Calculated properties

At the HSE06+D3 level, CuAuInGaSe4 (I-4) shows a unit cell volume (16 atoms) of 378.1 Å³ and a volume per atom of 23.63 Å³.

According to PBEsol, HfZr2Li3 (I4/mmm) has a unit cell volume (Z = 4) of 436.4 Å³.

At the PBEsol level, SrPd2H2 (I-4m2) shows a unit cell volume of 134.0 Å³ and a number of formula units Z of 2.

At the r2SCAN level, Zr2MnNi3 (P6_3/mmc) shows a unit cell volume (12 atoms) of 173.0 Å³.

According to PBEsol, platinum monoboride (Cmcm) has a unit cell volume (Z = 4) of 85.05 Å³ and a volume per atom of 10.63 Å³.

According to EAM (force field), TaW (R-3m) has a unit cell volume (hexagonal axes) of 105.1 Å³ and a number of atoms in the cell of 6.

At the PBE level, Co4Hf4Ge7 (I4/mmm) shows a unit cell volume of 907.6 Å³ and a number of formula units Z of 4.

According to r2SCAN, strontium silicofluoride (Fm-3m) has a unit cell volume (Z = 4) of 555.1 Å³.

At the PBE+D3(BJ) level, AlGaB2N2As2 (Pmm2) shows a unit cell volume of 122.8 Å³ and a number of formula units Z of 1.

At the HSE06+D3 level, Ge2H6O2Te (Cmcm) shows a unit cell volume (44 atoms) of 656.7 Å³ and a volume per atom of 14.93 Å³.

According to LDA, Au2CuSn (Fm-3m) has a unit cell volume of 269.9 Å³ and a number of formula units Z of 4.

According to HSE06, SnAgGe (F-43m) has a unit cell volume (12 atoms) of 277.0 Å³.

According to BLYP, NbSn3S8 (R-3m) has a unit cell volume (hexagonal axes, Z = 3) of 961.1 Å³.

At the SG4 level, MoTi2C (Cmcm) shows a unit cell volume of 204.8 Å³ and a number of formula units Z of 4.

At the PBEsol level, diiron trioxide (R-3c) shows a unit cell volume (hexagonal axes) of 253.9 Å³ and a number of formula units Z of 6.

At the PBEsol level, Sc5SiTe4 (I4/m) shows a unit cell volume (20 atoms) of 471.4 Å³.